Simulation summary

With r²SCAN, we obtain for Cs4H2FBr (space group Pmmm) a volume of the unit cell (8 atoms) of 289.6 Å³.

Calculations on AgZnSr<sub>8</sub> (space group Cmmm, No. 65) with PBEsol yield a volume of the conventional unit cell of 836.0 Å³, a number of atoms in the cell of 20 and a volume per atom of 41.80 Å³.

Calculations on HoTi2Al (space group P-1) with r²SCAN yield a unit cell volume of 1590 Å³, a number of atoms in the cell of 80 and a volume per atom of 19.88 Å³.

With SevenNet-l3i5+D3(BJ) (machine-learned potential), we obtain for In3Ga3S2Se4 (space group Cm) a conventional cell volume of 628.8 Å³ and a number of formula units Z of 2.

Calculations on WZnO<sub>3</sub> (space group Fddd, No. 70) with r2SCAN+U yield a unit cell volume (80 atoms) of 936.0 Å³.

With r²SCAN, we obtain for Ga<sub>5</sub>Pd (space group I4/mcm, No. 140) a volume of the unit cell of 410.9 Å³ and a number of formula units Z of 4.

With PBEsol, we obtain for Ta<sub>2</sub>Co<sub>3</sub>Si<sub>4</sub> (space group P-3m1, No. 164) a volume of the unit cell of 126.3 Å³ and a number of atoms in the cell of 9.

Calculations on Hf<sub>2</sub>LiN<sub>3</sub> (space group C2/m, No. 12) with r²SCAN yield a unit-cell volume of 137.3 Å³ and a number of formula units Z of 2.

With PBEsol, we obtain for TaP (space group P-6m2, No. 187) a cell volume of 30.98 Å³ and a number of formula units Z of 1.

With r²SCAN, we obtain for Nb<sub>4</sub>ZnLi<sub>3</sub>O<sub>12</sub> (space group P1, No. 1) a volume of the unit cell of 215.0 Å³ and a number of formula units Z of 1.

With r²SCAN, we obtain for Al<sub>2</sub>InY<sub>6</sub> (space group Immm, No. 71) a cell volume of 1027 Å³ and a number of formula units Z of 4.

Calculations on WN (space group P6<sub>3</sub>mc, No. 186) with r²SCAN yield a unit cell volume (Z = 2) of 46.73 Å³.

With optB88-vdW, we obtain for hexagonal close-packed Ta a unit cell volume (2 atoms) of 37.34 Å³.

With r²SCAN, we obtain for Ni<sub>4</sub>CoMn (space group Pmm2, No. 25) a unit cell volume of 66.67 Å³ and a number of formula units Z of 1.

With PBEsol, we obtain for CdRbBr<sub>3</sub> (space group Pm-3m, No. 221) a volume of the unit cell of 162.8 Å³ and a number of formula units Z of 1.

With HISS, we obtain for Bi<sub>2</sub>PdBa (space group Cmcm, No. 63) a cell volume V (16 atoms) of 489.8 Å³ and a volume per atom of 30.61 Å³.